Calculated properties

## orthorhombic intermetallic MnFeAl2 (Cmmm)
r²SCAN results
main component V_zz of the EFG tensor at Al: -0.85 ×10²¹ V/m²
EFG asymmetry parameter η at the Al site: 0.06
magnitude of the Al quadrupole coupling constant: 3.02 MHz
highest NQR transition frequency for Al: 0.904 MHz